| Formula | Space group | Functional | Result |
|---|---|---|---|
| Mg4Zn3Ga | R-3m | r2SCAN meta-GGA | energy width ΔE of the hyperbolic window 0.00 eV; average imaginary part of the interband relative permittivity (800–2500 nm) 54 |
| GaSb (110) [F-43m] on top of ZnTe (110) [F-43m] | - | r2SCAN+rVV10 | separation work 1.07 J m-2; minimum atom–atom distance between film and substrate 2.59 angstrom; interface dipole potential step ΔV -0.0324 eV |